Formula & Symmetry & Functional & Unit cell volume (4 atoms) [Å³] \\
\hline
Ca1 Te1 & P6$_3$/mmc & DFT (r2SCAN) & 131.8 \\